First-principles data

| formula | symmetry | functional | result |
|---|---|---|---|
| W₃Mn₃C | Fd3̄m, cubic | r2SCAN | pressure derivative of the highest mode frequency 4.2 cm-1/GPa; −d ln ω_max/d ln V 1.22; minimum mode Grüneisen parameter for frequencies at or above 50 cm-1 0.2; K 207 GPa |
| Pd₄Se | P4̄2₁c, tetragonal | r2SCAN | pressure derivative of the highest mode frequency 3.2 cm-1/GPa; −d ln ω_max/d ln V 2.22; minimum mode Grüneisen parameter for frequencies at or above 50 cm-1 1.3; K 149 GPa |
| BaPdAs2 | Cmcm | r2SCAN | pressure derivative of the highest mode frequency 4.7 cm-1/GPa; −d ln ω_max/d ln V 1.72; minimum mode Grüneisen parameter for frequencies at or above 50 cm-1 1.0; K 71 GPa |
| barium zirconium oxide | I4/mcm, tetragonal | r2SCAN | pressure derivative of the highest mode frequency 6.8 cm-1/GPa; −d ln ω_max/d ln V 1.35; K 160 GPa |
| L21 GdAg₂In | - | r2SCAN | pressure derivative of the highest mode frequency 3.0 cm-1/GPa; −d ln ω_max/d ln V 1.90; minimum mode Grüneisen parameter for frequencies at or above 50 cm-1 1.9; K 82 GPa |
| Ag2MgInF7 | Imma | r2SCAN | pressure derivative of the highest mode frequency 8.6 cm-1/GPa; −d ln ω_max/d ln V 1.10; minimum mode Grüneisen parameter for frequencies at or above 50 cm-1 -1.9; K 72 GPa |
| 6R-tantalum disulphide | - | r2SCAN+rVV10 | pressure derivative of the highest mode frequency 1.7 cm-1/GPa; −d ln ω_max/d ln V 0.17; minimum mode Grüneisen parameter for frequencies at or above 50 cm-1 0.17; K 38 GPa |
| CaRh2 | Fd-3m | r2SCAN | pressure derivative of the highest mode frequency 5.1 cm-1/GPa; −d ln ω_max/d ln V 2.67; minimum mode Grüneisen parameter for frequencies at or above 50 cm-1 -0.4; K 137 GPa |
| SrZrN₂ | R3̄m, rhombohedral | r2SCAN | pressure derivative of the highest mode frequency 4.2 cm-1/GPa; −d ln ω_max/d ln V 1.13; minimum mode Grüneisen parameter for frequencies at or above 50 cm-1 0.97; K 162 GPa |
| TiW | Amm2 | r2SCAN | pressure derivative of the highest mode frequency 1.6 cm-1/GPa; −d ln ω_max/d ln V 1.15; minimum mode Grüneisen parameter for frequencies at or above 50 cm-1 0.64; K 205 GPa |
| PtSe2 | R-3m | r2SCAN+rVV10 | pressure derivative of the highest mode frequency 0.9 cm-1/GPa; −d ln ω_max/d ln V 0.12; minimum mode Grüneisen parameter for frequencies at or above 50 cm-1 0.12; K 32 GPa |
| FeB-type YPt | Pnma, orthorhombic | r2SCAN | pressure derivative of the highest mode frequency 3.4 cm-1/GPa; −d ln ω_max/d ln V 2.00; minimum mode Grüneisen parameter for frequencies at or above 50 cm-1 0.8; K 109 GPa |